[r2SCAN] BaKNbO4 in P4/nmm, tetragonal: unit cell volume = 220.6 Å³, number of formula units Z = 2
[GFN1-xTB (tight binding)] AlB7As8 in Imm2: unit cell volume = 554.9 Å³, number of formula units Z = 2